First-principles data

triclinic NiRhF$_7$ [P$\bar{1}$]; r²SCAN+U; heat of formation: -1.79 eV atom⁻¹
cubic NaSrAg$_4$ [F$\bar{4}$3m]; DFT (r2SCAN); heat of formation: -0.17 eV atom⁻¹
BiCuTe2 [R-3m]; hybrid DFT (HSE06); heat of formation: -0.12 eV atom⁻¹; vs experiment: BiCuTe2 (phase not stated): formation enthalpy = -61.3 kJ/mol (298 K, EMF)
TlUOBr4 [C2/m]; r²SCAN+rVV10; heat of formation: -1.77 eV atom⁻¹
tetragonal Ti$_2$PdSb$_3$ [P$\bar{4}$m2]; DFT (r2SCAN); heat of formation: -0.44 eV atom⁻¹
tetragonal HfTaCN [P4/mmm]; DFT (r2SCAN); heat of formation: -1.27 eV atom⁻¹
trigonal ordered Mo$_{0.5}$W$_{0.5}$SeTe [P3m1], (2+2) SL; MACE-MPA-0+D3(BJ) (machine-learned potential); heat of formation: -0.39 eV atom⁻¹
monoclinic LiLaAs$_2$ [P2$_1$/m]; DFT (r2SCAN); heat of formation: -1.22 eV atom⁻¹
tetragonal ordered Cd$_{0.5}$Zn$_{0.5}$S [P$\bar{4}$m2]; DFT (PBE); heat of formation: -0.72 eV atom⁻¹
trigonal Ti$_3$MoAl$_2$N$_2$ [P3m1]; MACE-MPA-0 (machine-learned potential); heat of formation: -0.99 eV atom⁻¹
NdNi2O4 [I41/a]; DFT (PBE); heat of formation: -1.76 eV atom⁻¹
Ti3ZnN [Cmcm]; DFT (r2SCAN); heat of formation: -1.00 eV atom⁻¹
monoclinic LiCrF$_5$ [C2/c]; r²SCAN+U; heat of formation: -2.82 eV atom⁻¹
cubic YbGa [Pm$\bar{3}$m]; DFT (r2SCAN); heat of formation: -0.61 eV atom⁻¹
tetragonal Zr$_2$CoH$_5$ [I4/m]; DFT (r2SCAN); heat of formation: -0.46 eV atom⁻¹
tetragonal Bi$_2$ScO$_4$Br [P4/mmm]; vdW-DF-cx; heat of formation: -2.00 eV atom⁻¹
cubic BiMn$_6$O$_8$(PO$_4$) [F$\bar{4}$3m]; DFT (r2SCAN); heat of formation: -2.05 eV atom⁻¹
α-BaCu$_2$Se$_2$; DFT (r2SCAN); heat of formation: -1.05 eV atom⁻¹
tetragonal K$_2$CdI$_2$F$_2$ [I4/mmm]; DFT (LDA); heat of formation: -1.90 eV atom⁻¹
trigonal Ca$_6$As$_3$Br$_2$Cl [P31m]; DFT (PBE); heat of formation: -1.72 eV atom⁻¹
tetragonal Na$_4$AgAu [P4/mcc]; DFT (r2SCAN); heat of formation: -0.15 eV atom⁻¹
trigonal CuZr$_6$N$_3$ [P$\bar{3}$1m]; rev-vdW-DF2; heat of formation: -1.07 eV atom⁻¹
orthorhombic Si$_2$O$_3$(OH)$_2$ [Cmc2$_1$]; r²SCAN+rVV10; heat of formation: -2.35 eV atom⁻¹; vs experiment: Si2O3(OH)2 (phase not stated): formation enthalpy = -499.2 kcal/mol (298 K)
tetragonal Sr$_3$Be$_4$N$_4$Te [P4/nbm]; DFT (r2SCAN); heat of formation: -1.33 eV atom⁻¹